DFT results

[r2SCAN+rVV10] C₁₀H₁₂BrNO₄ (space group P-1, #2): unsigned quadrupole coupling constant (QCC) of Br = 549 MHz, highest zero-field quadrupole resonance frequency of the Br nuclei = 275 MHz